Calculated properties

| compound | symmetry | case | method | result |
|---|---|---|---|---|
| NiTaHfSi2 | #12 | - | r2SCAN meta-GGA | electronic DOS in a window of about ±0.2 eV centered on the Fermi energy 0.447 states/eV per atom |
| CoFe4Cr | #216 | constrained to the CrFe4Pd lattice | r²SCAN+rVV10 | electronic DOS in a window of about ±0.2 eV centered on the Fermi energy 1.240 states/eV per atom; spin polarization around the Fermi energy 46.33 %; largest local magnetic moment (spin contribution) 3.037 Bohr magnetons |